1. CuAl (C2/m), (100) surface, ending in Al over Cu: r²SCAN specific surface energy 0.89 J/m2
2. K$_{3}$Na$_{4}$Si$_{3}$(BF$_{4}$)F$_{18}$ (Imm2): r²SCAN average Bader charge of K 0.92 e, average Bader charge of Na 0.92 e, average Bader charge of Si 3.41 e, average Bader charge of B 2.52 e, average Bader charge of F -0.87 e
3. trigonal SrMg$_{2}$N$_{2}$ (0001) grown on cubic LaN (100): r2SCAN+rVV10 with HSE06 band edges valence-band edge of SrMg$_{2}$N$_{2}$ above that of LaN -0.62 eV, conduction-band edge of SrMg$_{2}$N$_{2}$ above that of LaN 1.69 eV
4. Cr3AlC (Pm-3m): r²SCAN magnetic moment 1.40 μB/atom
5. tetragonal YC2 (I4/mmm), Ge substituting for C, 1 in 16: r2SCAN+SOC electronic DOS in a window of about ±0.4 eV centered on the Fermi energy 0.258 states/eV per atom
6. orthorhombic barium orthosilicate (Pnma), 300 K: r²SCAN lattice thermal conductivity along the a axis 1.3 W/mK, b-axis lattice thermal conductivity 1.2 W/mK, c-axis phonon thermal conductivity k$_{ph}$ 0.96 W/mK
7. Cu2GaAlS4 (I-4), interstitial Co: r2SCAN, against HSE06's band edges donor ionization energy ΔE$_{D}$ from the conduction band edge 1.20 eV, acceptor transition level relative to the valence band maximum 2.34 eV, depth of the defect's deepest level from the nearer band edge 1.20 eV
8. quadruple perovskite CaCu$_{3}$Fe$_{4}$O$_{12}$ (Im$\bar{3}$): r2SCAN+U magnetic moment 0.00 μB/atom
9. LiPt(SO$_{4}$)$_{2}$ (C2/m): r²SCAN convex hull distance ΔE$_{hull}$ 38 meV atom⁻¹, cohesive energy E$_{c}$ 4.29 eV per atom, D$_{calc}$ 4.69 g/cm³, SOC-corrected formation energy -1.302 eV per atom
10. barium titanium selenide (Cmc2$_{1}$): r2SCAN+rVV10 density of electronic states at ε$_{F}$ 0.054 per eV per atom
11. BaZn(CO$_{3}$)F$_{2}$ (P6$_{3}$/m): r²SCAN root-mean-square displacement of Ba along one axis at 0 K 0.039 angstrom, root-mean-square displacement of Zn along one axis at 0 K 0.043 angstrom, root-mean-square displacement of C along one axis at 0 K 0.051 angstrom, root-mean-square displacement of O along one axis at 0 K 0.060 angstrom, root-mean-square displacement of F along one axis at 0 K 0.068 angstrom
12. Ni2InSn3 (Pn-3m): HSE E$_{form}$ -0.23 eV per atom